trigonal CaInGeH (P3m1) | r2SCAN | unit-cell volume (Z = 1) 81.38 Å³
4H-ZnSe (P63mc) | r2SCAN | unit-cell volume 181.8 Å³ | number of formula units Z 4